{"formula": "WSb2O6", "sg": "No. 41", "xc": "r²SCAN", "unit cell volume (Z = 4) [Å³]": 513.0}
{"formula": "Cr2MnB2", "sg": "No. 127", "xc": "MACE-MPA-0 (machine-learned potential)", "remark": "not the ground state", "unit cell volume [Å³]": 88.25, "number of formula units Z": 2}
{"formula": "SrMg2P2", "sg": "I4/mmm", "xc": "SOGGA11", "volume of the conventional unit cell (10 atoms) [Å³]": 238.7}
{"formula": "TiO2", "sg": "No. 59", "xc": "HSE", "unit cell volume [Å³]": 73.20, "number of formula units Z": 2, "volume per atom [Å³]": 12.20}
{"formula": "Sc8Au6InSn", "sg": "C2/m", "xc": "PET-OMAD-S (machine-learned potential)", "unit-cell volume (Z = 2) [Å³]": 625.9}
{"formula": "Zr6AlGe", "sg": "No. 81", "xc": "r²SCAN", "volume of the unit cell (32 atoms) [Å³]": 689.6, "volume per atom [Å³]": 21.55}
{"formula": "IrB", "sg": "No. 187", "xc": "r²SCAN", "unit cell volume [Å³]": 21.52, "number of formula units Z": 1, "volume per atom [Å³]": 10.76}
{"formula": "Sr2Ru3PdAs4", "sg": "No. 21", "xc": "r²SCAN", "unit-cell volume (20 atoms) [Å³]": 405.4}
{"formula": "HfMnCu3Zn", "sg": "No. 160", "xc": "GGA-PBEsol", "remark": "not the ground state", "volume of the unit cell (hexagonal axes, 18 atoms) [Å³]": 242.9}
{"formula": "CrNi5", "sg": "P4/mmm", "xc": "r²SCAN", "remark": "doubtful", "unit cell volume (6 atoms) [Å³]": 63.63}
{"formula": "MoMnNi6", "sg": "No. 187", "xc": "MACE-MPA-0 (machine-learned potential)", "unit cell volume (8 atoms) [Å³]": 93.51}
{"formula": "ScAlTa2O8", "sg": "No. 82", "xc": "r²SCAN", "unit-cell volume [Å³]": 245.4, "number of atoms in the cell": 24}
{"formula": "CaMg2As2", "sg": "No. 164", "xc": "PET-OMAD-S (machine-learned potential)", "unit cell volume (Z = 1) [Å³]": 114.5}
{"formula": "SrV2PdO8", "sg": "No. 147", "xc": "r²SCAN", "cell volume V [Å³]": 160.5, "number of atoms in the cell": 12, "volume per atom [Å³]": 13.37}
{"formula": "AgSiP", "sg": "No. 160", "xc": "HSE", "unit cell volume (hexagonal axes) [Å³]": 186.7, "number of formula units Z": 3, "volume per atom [Å³]": 20.75}
{"formula": "TiSiC2", "sg": "No. 156", "xc": "PET-OMAD-S (machine-learned potential)", "unit cell volume (4 atoms) [Å³]": 46.37, "volume per atom [Å³]": 11.59}
{"formula": "Ac2Sn2O7", "sg": "Fd-3m", "xc": "HSE", "cell volume V (Z = 8) [Å³]": 1294}
{"formula": "Y7MoSi8O28", "sg": "P1", "xc": "HSEsol", "volume of the unit cell [Å³]": 543.8, "number of formula units Z": 1}
{"formula": "WMoN2", "sg": "P63/mmc", "xc": "GGA-PBE", "unit cell volume [Å³]": 81.88, "number of formula units Z": 2}
{"formula": "LuBiO2", "sg": "No. 166", "xc": "GGA-PBEsol", "cell volume (hexagonal axes) [Å³]": 207.1, "number of atoms in the cell": 12}
{"formula": "Sc4AgHg2In", "sg": "No. 166", "xc": "r²SCAN", "unit cell volume (hexagonal axes) [Å³]": 513.4, "number of atoms in the cell": 24}
{"formula": "Ba4BiO6", "sg": "No. 167", "xc": "HSE", "unit cell volume (hexagonal axes) [Å³]": 1254, "number of formula units Z": 6, "volume per atom [Å³]": 19.00}
{"formula": "pyrite-type PtSb2", "sg": "No. 205", "xc": "GGA-PBE", "volume of the conventional unit cell [Å³]": 280.5, "number of formula units Z": 4}
{"formula": "Ag2MgGeTe4", "sg": "No. 121", "xc": "r²SCAN+rVV10", "cell volume V (16 atoms) [Å³]": 503.2}